SrIn (Fdd2), (010)-oriented surface | r2SCAN meta-GGA (remark: on (010), with the saddle 0.65 eV below the gas) | dissociative adsorption barrier of gas-phase H₂O (r2SCAN) 0.00 eV